mBEEF predicts that Ti3VS6 (R-3) (remark: other calculations of this phase find no net moment) has a net magnetisation of 2.25 μB per formula unit.
r²SCAN predicts that MgCN$_{2}$ (R$\bar{3}$m) has a net magnetisation of 0.00 μB per formula unit.